First-principles data

Cu₅Fe (space group No. 38) by r2SCAN → Fe 3d partial density of states at the Fermi level per eV per Fe atom 1.14, Cu 3d partial density of states at the Fermi level per eV per Cu atom 0.12
SeSi (space group No. 36), (010) slab by r2SCAN+rVV10 → surface ionisation energy 5.0 eV
Ca₂ZnN₂(001) on cubic ZnS(100) by r2SCAN+rVV10 → separation work 1.23 J m⁻², closest atomic contact across the interface 1.93 Å, interface dipole -2.71 eV
As₂Ni₂Sr (space group No. 164) by AM05 → cell volume per atom 19 Å^3/atom
Al₇Sr₂Zn (space group No. 115) by SevenNet-0 (machine-learned potential) → lowest q = 0 optical phonon frequency ν_opt (minus sign if imaginary) 27.49 cm⁻¹
CuPt-ordered InAs₀.₅P₀.₅ by r2SCAN + spin-orbit coupling (remark: The undoped crystal's own electrons and holes change the coefficient by 10 μV/K or more up to 10¹⁸ per cm³ at 600 K and up to 10¹⁹ at 900 K, and the second set's often at heavier doping and lower temperature too. Those values, of which some even have their sign reversed, hang on the gap, and on giving electrons and holes the same relaxation time. r2SCAN usually makes a gap too narrow. HSE06 gives these bands a gap of 0.74 eV) → intrinsic carrier concentration at 300 K 1.9e+14 per cm³, intrinsic carrier concentration at 600 K 6.1e+16 per cm³, intrinsic carrier concentration at 900 K 6e+17 per cm³
Ru₃W (space group No. 139) by r2SCAN → mean Bader charge on tungsten atoms 0.90 e, mean Bader charge on ruthenium atoms -0.30 e
Se₈V₅ (space group No. 12) by r2SCAN → calculated insulating-spin bandgap 0.56 eV
Co₄SnZr (space group No. 216) by r2SCAN → highest magnetic moment on any atom 1.74 Bohr magnetons, magnetization 0.84 T, absolute value of the spin polarization at EF 97 %, magnetic energy difference ΔE = E_other − EFM (lowest-energy other order) 52 meV per magnetic atom
Ru3Ir (space group P63/mmc) by r2SCAN → mean atoms-in-molecules (AIM) basin volume for Ru 13.1 Å³, mean atoms-in-molecules (AIM) basin volume for Ir 15.3 Å³
TiCrAs (space group P-62m) by r2SCAN+DMFT at 600 K with a fixed double counting → proportion of states on the magnetic ions at the poorer edge of the DMFT band gap, defined as 0 if the gap is absent or set by a broad band 0.00 %
Ba₃S₆Ti₂ (space group No. 139) by PBEsol+DMFT → largest screened d-shell local moment in the paramagnetic phase 0.437 Bohr magnetons, maximum short-time (τ = 0) d-shell moment 1.524 Bohr magnetons, QP mass enhancement 1.475
NiPtRhO6 (space group P-31c) by r2SCAN+U → electric field gradient Vzz at Ni 0.11 ×10²¹ V/m², Ni-site field-gradient asymmetry parameter 0.00, magnitude of e²qQ/h at the Ni site 0.413 MHz, position of the highest-frequency peak in the nickel NQR spectrum 0.207 MHz, electric field gradient Vzz at Rh 3.63 ×10²¹ V/m², Rh-site field-gradient asymmetry parameter 0.00
ZrSe₃(001)/BiO₂(100) heterojunction by r2SCAN+rVV10 with HSE06 band edges → valence band offset of ZrSe₃ with respect to BiO₂ 0.642 eV, conduction band offset of ZrSe₃ with respect to BiO₂ -0.720 eV
Ca₂Ga₄La (space group No. 71) by r2SCAN → ΔHf -0.7 eV per atom
AgBi₄F₁₃ (space group No. 82), zirconium at the bismuth position by r2SCAN with HSE06 band edges → zero-phonon transition energy for hole capture by the q = 0 defect 4.12 eV, lattice relaxation energy for hole capture by the 0 charge state 2.06 eV, mean phonon energy ħω for hole capture at q = 0 31 meV, lower bound on the electron–phonon coupling strength (Huang–Rhys S) for hole capture at defect charge 0 67.4, classical activation energy for non-radiative capture of a hole by the defect with charge 0 0.51 eV, Eem (radiative h⁺ capture, initial charge 0) 2.06 eV